First-principles data

We ran r2SCAN+U on rhombohedral Mn2Y3Sb3O14 (R-3m) and found that its energy above the convex hull is 0.0 meV per atom, its crystal density is 5.88 g/cm^3 and its formation enthalpy with spin-orbit coupling is -2.614 eV/atom.
We ran r2SCAN+U+rVV10 on trigonal Mn2CsGeCl8 (P-3) and found that its energy above the convex hull is 138 meV per atom and its crystal density is 3.14 g/cm^3.
We ran r2SCAN+rVV10 on rhombohedral SnPuAsO (R-3m) and found that its energy above the convex hull is 0.0 meV per atom, its cohesive energy is 5.00 eV/atom, its crystal density is 8.52 g/cm^3 and its formation enthalpy with spin-orbit coupling is -1.717 eV/atom.
When orthorhombic PdCs2I2Cl2 (Cmmm) is calculated with r2SCAN+rVV10, the energy above the convex hull is 44 meV per atom, the cohesive energy is 3.06 eV/atom, the crystal density is 4.17 g/cm^3 and the formation enthalpy with spin-orbit coupling is -1.404 eV/atom.
We ran r2SCAN+rVV10 on tetragonal calcium aluminum chloride CaAl2Cl8 (I41/acd) and found that its energy above the convex hull is 9 meV per atom, its cohesive energy is 3.94 eV/atom and its crystal density is 2.03 g/cm^3.
We ran r2SCAN on CsBiPdF6 (Cm) and found that its energy above the convex hull is 69 meV per atom, its cohesive energy is 3.65 eV/atom, its crystal density is 5.19 g/cm^3 and its formation enthalpy with spin-orbit coupling is -2.221 eV/atom.
When monoclinic cesium neptunium tin sulfide Cs2NpSnS4 (P2/m) is calculated with r2SCAN+rVV10, the energy above the convex hull is 48 meV per atom, the cohesive energy is 4.21 eV/atom, the crystal density is 5.20 g/cm^3 and the formation enthalpy with spin-orbit coupling is -1.419 eV/atom.
When triclinic C11H14ClN3O2S (P-1) is calculated with r2SCAN+rVV10, the energy above the convex hull is 183 meV per atom, the cohesive energy is 4.69 eV/atom and the crystal density is 1.55 g/cm^3.
When monoclinic Au3Cs6ICl2 (C2/m) is calculated with r2SCAN+rVV10, the energy above the convex hull is 87 meV per atom, the cohesive energy is 2.84 eV/atom, the crystal density is 4.77 g/cm^3 and the formation enthalpy with spin-orbit coupling is -1.120 eV/atom.
When triclinic C14H26N2O12Zn (P-1) is calculated with r2SCAN+rVV10, the energy above the convex hull is 115 meV per atom, the cohesive energy is 4.52 eV/atom and the crystal density is 1.68 g/cm^3.
We ran r2SCAN+rVV10 on orthorhombic cesium copper bromide CsCuBr3 (C2221) and found that its energy above the convex hull is 0.0 meV per atom, its cohesive energy is 2.99 eV/atom and its crystal density is 4.86 g/cm^3.
We ran r2SCAN on orthorhombic potassium nickel protactinium sulfide KNiPaS3 (Cmcm) and found that its energy above the convex hull is 0.0 meV per atom, its cohesive energy is 5.04 eV/atom, its crystal density is 5.15 g/cm^3 and its formation enthalpy with spin-orbit coupling is -1.589 eV/atom.
When triclinic Mn9P8O32 (P-1) is calculated with r2SCAN+U, the energy above the convex hull is 62 meV per atom and the crystal density is 3.30 g/cm^3.
We ran r2SCAN+rVV10 on tetragonal cesium sodium holmium iodide Cs2NaHoI6 (I4/m) (remark: 4f levels left out) and found that its energy above the convex hull is 3 meV per atom, its crystal density is 4.62 g/cm^3 and its formation enthalpy with spin-orbit coupling is -1.668 eV/atom.
When monoclinic barium indium iridium oxide Ba2InIrO6 (C2/m) is calculated with r2SCAN, the energy above the convex hull is 16 meV per atom, the cohesive energy is 5.11 eV/atom, the crystal density is 7.78 g/cm^3 and the formation enthalpy with spin-orbit coupling is -2.059 eV/atom.
We ran r2SCAN on TiWNi14 (P4/mmm) and found that its energy above the convex hull is 34 meV per atom, its cohesive energy is 4.96 eV/atom, its crystal density is 9.93 g/cm^3 and its formation enthalpy with spin-orbit coupling is -0.101 eV/atom.
When monoclinic thallium praseodymium promethium selenide Tl2PrPmSe4 (P2/m) is calculated with r2SCAN+rVV10 (remark: 4f levels left out), the energy above the convex hull is 1 meV per atom, the crystal density is 6.90 g/cm^3 and the formation enthalpy with spin-orbit coupling is -1.550 eV/atom.
When orthorhombic Tl2MnF5·H2O (Cmcm) is calculated with r2SCAN+U+rVV10, the energy above the convex hull is 0.0 meV per atom, the crystal density is 6.33 g/cm^3 and the formation enthalpy with spin-orbit coupling is -2.021 eV/atom.
We ran r2SCAN+rVV10 on orthorhombic cesium palladium antimonide Cs2PdSb2 (Cmcm) and found that its energy above the convex hull is 0.0 meV per atom, its cohesive energy is 2.94 eV/atom, its crystal density is 5.32 g/cm^3 and its formation enthalpy with spin-orbit coupling is -0.623 eV/atom.
We ran r2SCAN on rhombohedral RbCmO2 (R-3m) and found that its energy above the convex hull is 0.0 meV per atom, its cohesive energy is 5.27 eV/atom, its crystal density is 8.22 g/cm^3, its total magnetization is 0.00 μB per formula unit and its formation enthalpy with spin-orbit coupling is -2.706 eV/atom.
We ran r2SCAN+U on Lu2MnTiO6 (P21/c) and found that its energy above the convex hull is 16 meV per atom and its crystal density is 7.99 g/cm^3.
We ran r2SCAN+rVV10 on orthorhombic cesium holmium zinc selenide CsHoZnSe3 (Cmcm) (remark: 4f levels left out) and found that its energy above the convex hull is 0.0 meV per atom and its crystal density is 5.67 g/cm^3. As measured, CsHoZnSe3 (Cmcm) has a density of 5.604 g/cm³ (orthorhombic, 153 K, calculated from lattice parameters).
We ran r2SCAN on Ba2CaMg (P4/mmm) and found that its energy above the convex hull is 36 meV per atom, its cohesive energy is 1.98 eV/atom and its crystal density is 2.91 g/cm^3.
When monoclinic CaGe2NbO7 (C2) is calculated with r2SCAN, the energy above the convex hull is 105 meV per atom, the cohesive energy is 5.66 eV/atom and the crystal density is 4.50 g/cm^3.